compound, symmetry, theory, remark, result
In8PAs5Sb2, R3m, r2SCAN meta-GGA, -, volume of the unit cell (hexagonal axes) 1430 Å³; number of formula units Z 3
Ti2Pd3AlI2, I-4m2, DFT-LDA, -, volume of the unit cell (Z = 2) 319.6 Å³
BiRuCa2O6, C2/m, r2SCAN meta-GGA, -, volume of the unit cell 270.8 Å³; number of atoms in the cell 20
SbNbTe4, P-6m2, DFT-LDA, -, volume of the unit cell 163.2 Å³; number of atoms in the cell 6; volume per atom 27.20 Å³
CoRh, P-6m2, DFT (PBEsol), -, volume of the unit cell 24.52 Å³; number of formula units Z 1
CdVO3, Pnma, DFT (PBE), -, volume of the unit cell (20 atoms) 279.8 Å³; volume per atom 13.99 Å³
CaZnOS (calcium zinc oxysulfide), P6_3mc, MS2, -, volume of the unit cell 137.7 Å³; number of formula units Z 2; volume per atom 17.21 Å³
CuCoK2H6, I4/mmm, r2SCAN meta-GGA, -, volume of the unit cell (20 atoms) 219.8 Å³
Hf2BN, Cmcm, DFT (PBE), -, volume of the unit cell (Z = 4) 199.0 Å³
Mg12RbCs2As9, Cmmm, PET-MAD-S 1.6 (machine-learned potential), -, volume of the unit cell (48 atoms) 1279 Å³
Bi2Sr6ON, Fm-3m, r2SCAN+rVV10, -, volume of the unit cell (Z = 4) 1103 Å³
K2In3, I4/mmm, HISS+SOC, -, volume of the unit cell 721.8 Å³; number of formula units Z 4
AlOCl, Pmmn, DFT-LDA, -, volume of the unit cell 85.58 Å³; number of atoms in the cell 6
InHf2, P2_1/m, DFT (PBEsol), doubtful: it relaxed to a cell whose proportions differ from the given one's by over 8%, volume of the unit cell (Z = 2) 126.8 Å³
Zr2Hf3SSe9, P3m1, vdW-DF2, -, volume of the unit cell 418.1 Å³; number of formula units Z 1; volume per atom 27.87 Å³
SrO (strontia), P6_3/mmc, optB86b-vdW, -, volume of the unit cell (4 atoms) 67.32 Å³
Ta2IrGe2, C2/m, DFT (PBEsol), -, volume of the unit cell (20 atoms) 321.6 Å³
LaGd3Cd12, P-6m2, DFT (PBEsol), -, volume of the unit cell (16 atoms) 374.0 Å³; volume per atom 23.38 Å³
ordered Sc0.5Al0.5N, R-3m, r2SCAN meta-GGA, -, volume of the unit cell (hexagonal axes) 117.8 Å³; number of atoms in the cell 12
TaO2, Fm-3m, r2SCAN meta-GGA, -, volume of the unit cell (Z = 4) 123.6 Å³; volume per atom 10.30 Å³
C2HgN2Se2, C2/m, SevenNet-0+D3(BJ) (machine-learned potential), -, volume of the unit cell (14 atoms) 299.3 Å³
CuNi2Ti, Pmmn, MACE-MPA-0 (machine-learned potential), -, volume of the unit cell 97.77 Å³; number of formula units Z 2
TaSn2Se4Te2, C2/m, rVV10, -, volume of the unit cell 510.1 Å³; number of atoms in the cell 18
PtRhTi, P6_3/mmc, revTPSS, -, volume of the unit cell 87.26 Å³; number of atoms in the cell 6